DFT results

Formula	Symmetry	Functional	Remark	Result
Ta<sub>2</sub>Co	I4/mcm, no. 140	GGA-PBE	-	cell volume V 187.0 Å³; number of formula units Z 4
ruthenium(IV) oxide (RuO<sub>2</sub>)	P4<sub>2</sub>/mnm, no. 136	PET-OMat-S (machine-learned potential)	-	cell volume V 63.69 Å³; number of atoms in the cell 6
ScGe	Cmcm	PET-OMAD-S (machine-learned potential)	-	cell volume V 148.4 Å³; number of atoms in the cell 8; volume per atom 18.55 Å³
Ca<sub>3</sub>Pm<sub>3</sub>Tl<sub>2</sub>ON	R3m, no. 160	r²SCAN+rVV10	-	cell volume V (hexagonal axes, 30 atoms) 705.6 Å³
CdZn<sub>2</sub>Sc<sub>2</sub>O<sub>6</sub>	R3m, no. 160	GGA-PBE	-	cell volume V (hexagonal axes) 436.3 Å³; number of atoms in the cell 33
manganese telluride (MnTe)	Cmc2<sub>1</sub>, no. 36	GGA-PBEsol	-	cell volume V 231.9 Å³; number of formula units Z 4
Zr2BrCl	P3m1	rev-vdW-DF2	-	cell volume V (4 atoms) 92.80 Å³
Sc<sub>2</sub>PtCu	P4/mmm, no. 123	r²SCAN	-	cell volume V 69.32 Å³; number of atoms in the cell 4
InAl<sub>2</sub>NSb<sub>2</sub>	Cm, no. 8	PET-OMat-S (machine-learned potential)	-	cell volume V 283.9 Å³; number of atoms in the cell 12; volume per atom 23.66 Å³
ZnAlInSe<sub>4</sub>	I-4, no. 82	GGA-PBEsol	-	cell volume V (Z = 2) 348.9 Å³
erbium (Er)	P6<sub>3</sub>/mmc, no. 194	HSE06+D3	-	cell volume V (2 atoms) 59.60 Å³
SrInAlF<sub>6</sub>	P312, no. 149	r²SCAN	-	cell volume V (9 atoms) 157.7 Å³
ScLaBiFeO<sub>6</sub>	R3, no. 146	r²SCAN	not the ground state	cell volume V (hexagonal axes, 30 atoms) 388.0 Å³
LaFeSi	P4/nmm, no. 129	PET-OMat-S (machine-learned potential)	-	cell volume V 121.5 Å³; number of formula units Z 2
Cd<sub>6</sub>Ga<sub>2</sub>N	Fm-3m, no. 225	r²SCAN	-	cell volume V 713.3 Å³; number of atoms in the cell 36
LaYCo<sub>4</sub>Au<sub>4</sub>As<sub>4</sub>	Pm, no. 6	GGA-PBEsol	-	cell volume V (Z = 1) 234.3 Å³
Ba<sub>2</sub>CaTaO<sub>6</sub>	C2/m, no. 12	r²SCAN	-	cell volume V (Z = 2) 308.7 Å³; volume per atom 15.43 Å³
Ca<sub>2</sub>Au<sub>3</sub>ZnGe<sub>4</sub>	P-4m2, no. 115	r²SCAN	-	cell volume V 200.4 Å³; number of formula units Z 1
tantalum (Ta)	Im-3m, no. 229	GGA-PBE	-	cell volume V (2 atoms) 36.47 Å³
TaNb	Fd-3m, no. 227	HSE	-	cell volume V 288.6 Å³; number of formula units Z 8
NaBa3BiO6	R-3c	GGA-PBEsol	-	cell volume V (hexagonal axes, Z = 6) 1119 Å³; volume per atom 16.95 Å³
Cu<sub>18</sub>Sc<sub>17</sub>AlO<sub>36</sub>	P-3m1, no. 164	r²SCANh	-	cell volume V (72 atoms) 900.7 Å³; volume per atom 12.51 Å³
ordered ZnSe<sub>0.5</sub>Te<sub>0.5</sub>	R3m, no. 160	r²SCAN	-	cell volume V (hexagonal axes, 12 atoms) 307.5 Å³; volume per atom 25.62 Å³
HfAuAg<sub>4</sub>	F-43m, no. 216	r²SCAN	-	cell volume V 431.8 Å³; number of formula units Z 4